Simulation summary

DFT (r2SCAN) gives VCoRhGa [F-43m] a V 3d PDOS per atom integrated over occupied states of 3.8, an EF-referenced center of mass of the occupied V 3d partial DOS of -2.32 eV, a Co 3d PDOS per atom integrated over occupied states of 7.8, an EF-referenced center of mass of the occupied Co 3d partial DOS of -2.30 eV, a Rh 4d PDOS per atom integrated over occupied states of 8.3 and an EF-referenced center of mass of the occupied Rh 4d partial DOS of -3.49 eV.
r2SCAN+rVV10 gives CeCl₂F₂ [Cmmm] a DOS effective mass m*_DOS (holes) of 2.0 m0, a Nv at room temperature of 7e+19 cm⁻³ and an energy offset between the first and second valence bands of 0.10 eV.
hybrid DFT (HSE06) predicts that CuNi9O10 [P-1] has a volume of 9.1 Å3/atom.
r2SCAN+rVV10 gives Rb₂CdPaSe₄ [P2/m] an average electron effective mass of 34.00 m0.
DFT (r2SCAN) gives Rh4Zn3Ge [R-3m] a maximum ρλ over the transport axes of 14.1 ×10⁻¹⁶ Ω m².
DFT (r2SCAN) gives Sc₆SbAs₂Se₃ [C2/m] a R(450 nm) of 33 %, a R(550 nm) of 30 %, a R(633 nm) of 29 % and a R(650 nm) of 29 %.
DFT (r2SCAN) predicts that α-EuB₃O₆ has a local magnetic moment on Eu of 5.97 μB.
r2SCAN+U gives the (111) Ca₅CoO₆ surface [C2/m] (Ca₂O₂ termination above CaCoO₂) an offset of occupied surface levels above the VB edge of 0.51 eV and a mean in-plane tensile surface stress of 0.9 N/m.
DFT (r2SCAN) gives Cu₂MnGeS₄ [I-42m] (at 300 K) a phonon thermal conductivity along the a axis of 6.9 W/m-K, a b-axis lattice thermal conductivity of 6.9 W/m-K and a phonon thermal conductivity parallel to c of 6.5 W/m-K.
DFT (r2SCAN) gives Sc3Au2Zn7 [R-3m] an average Bader volume per Sc atom of 12.5 Å3, an average Bader volume per Au atom of 22.3 Å3 and an average Bader volume per Zn atom of 17.0 Å3.
DFT-PBE predicts that cubic elpasolite Cs₂KMnF₆ has a heat of formation of -2.71 eV/atom.
DFT-PBEsol gives AgGaGeSeS₃ [P1] (on the lattice of NaGaGeSeS3) (remark: without LO-TO splitting) a maximum zone-center phonon frequency (no LO-TO splitting) of 379 1/cm.
r2SCAN + spin-orbit coupling gives hole-type charge carriers in Cu₄TiS₄ [I-42m] a (PF/τ)_max (300 K) of 20 ×10¹⁰ W/(m K² s), a (PF/τ)_max (600 K) of 38 ×10¹⁰ W/(m K² s) and a (PF/τ)_max (900 K) of 43 ×10¹⁰ W/(m K² s).
DFT (r2SCAN) predicts that La₈PdAl₂ [C2/m] has a 11 component of the elastic stiffness tensor in Voigt notation of 47.6 GPa, a 12 component of the elastic stiffness tensor in Voigt notation of 31.5 GPa, a 13 component of the elastic stiffness tensor in Voigt notation of 25.2 GPa, a 22 component of the elastic stiffness tensor in Voigt notation of 66.3 GPa, a 23 component of the elastic stiffness tensor in Voigt notation of 36.3 GPa and a 33 component of the elastic stiffness tensor in Voigt notation of 58.6 GPa.
DFT (r2SCAN) gives K₂Mg₂O₃ [P2₁/c] a principal EFG component Vzz at the K site of 4.72 ×10²¹ V/m², an electric field gradient asymmetry η at the potassium nucleus of 0.71, a K quadrupolar coupling constant CQ (absolute value) of 6.88 MHz, a highest ν_NQR(K) of 3.72 MHz, a principal EFG component Vzz at the Mg site of 1.58 ×10²¹ V/m² and an electric field gradient asymmetry η at the magnesium nucleus of 0.23.
r2SCAN+U predicts that KBaMnO₄ [Pnma] has a volume of 16.6 Å3/atom.
DFT (r2SCAN) gives ZnO [P42/mnm] a lowest Γ-point phonon frequency excluding acoustic modes (imaginary reported as negative) of 49.13 1/cm.
DFT (r2SCAN) predicts that HfTi₂Ni₃PdAs₄ [Pm] has a √⟨u_a²⟩ of Hf at 298 K of 0.069 Å, an rms displacement of Hf along the b axis at 298 K of 0.066 Å, a Hf c-axis RMS displacement at 298 K of 0.063 Å, a √⟨u_a²⟩ of Ti at 298 K of 0.070 Å, an rms displacement of Ti along the b axis at 298 K of 0.074 Å and a Ti c-axis RMS displacement at 298 K of 0.071 Å.
DFT (r2SCAN) predicts that Cu₃CrS₄ [P-43m] has a DOS(EF) of 0.29 per eV per atom.
DFT (r2SCAN) predicts that KBaGaTeO₆ [F-43m] has a heat of formation of -1.94 eV/atom.
DFT-PBEsol predicts that Cs₂ThI₆ [Fm-3m] has a ρ of 4.981 g/cm^3, a mean nearest-neighbour distance of 3.297 Å, a cell length a of 11.89 Å and an average distance from the Th site to its 6 nearest neighbors of 3.038 Å.
DFT (r2SCAN) gives EuCl2F [C2/c] a net magnetization of 1.50 μ_B/atom.
DFT (r2SCAN) gives the (111) Heusler Co₂MnSi surface (Mn termination above Co) a work function Φ of 4.01 eV.
DFT (r2SCAN) gives MgPtAgIn [F-43m] an unscreened plasma frequency of 7.92 eV, an rms electron group velocity at EF of 12.3 ×10⁵ m/s and a product of resistivity and mean free path of 9.66 ×10⁻¹⁶ Ω m².
DFT-PBEsol gives MgFePd₆ [P4/mmm] a DOS near EF (about ±0.2 eV) of 0.896 states/eV per atom, a spin polarization ratio near the Fermi energy of -6.36 %, a modulus of rigidity (Hill average) of 61.11 GPa, a Young's modulus E in the Hill approximation of 163.9 GPa, an elastic stiffness coefficient c11 of 217.4 GPa and an elastic stiffness coefficient c12 of 148.7 GPa.
r2SCAN+SOC predicts that CaAu2GaAl [I-4m2] has a volume of 20.1 Å3/atom.
DFT-PBEsol predicts that CdSnSTe [P2₁/m] has a heat of formation of -0.35 eV/atom.
DFT (r2SCAN) predicts that wurtzite GaP [P63mc] has a thermal pressure slope ∂Pth/∂T along a at room temperature of 1.3 MPa/K, a temperature derivative of thermal pressure in the b direction at room temperature of 1.3 MPa/K and a thermal pressure coefficient along the c axis at room temperature of 1.4 MPa/K.
DFT (r2SCAN) gives V in contact with AlGaSb₂(110) a specific interfacial energy of 0.790 J m⁻².
DFT (LDA) predicts that C16H8Br8GaS4Se8 [C2/c] (+1% uniaxial strain along [001], other dimensions held) has a DOS near EF (about ±0.4 eV) of 0.072 states/eV per atom.
DFT (r2SCAN) gives CaPtSi [P2₁3] a ħω_p of 2.9 eV, an rms Fermi velocity of 0.62 ×10⁶ m/s, an Allen–Dynes logarithmically averaged phonon energy of 14 meV, an Allen–Dynes root-mean-square phonon frequency ω2 of 23 meV, an Eliashberg function moment 2∫ω α²F(ω) dω of 110 meV² and a median phonon energy weighted by α²F(ω)/ω of 15 meV.
DFT (r2SCAN) gives Zr₄AuInN₂ [P-6m2] a principal EFG component Vzz at the In site of -26.0 ×10²¹ V/m², an electric field gradient asymmetry η at the indium nucleus of 0.00, an In quadrupolar coupling constant CQ (absolute value) of 486 MHz, a highest ν_NQR(In) of 81.0 MHz, a principal EFG component Vzz at the N site of -0.47 ×10²¹ V/m² and an electric field gradient asymmetry η at the nitrogen nucleus of 0.00.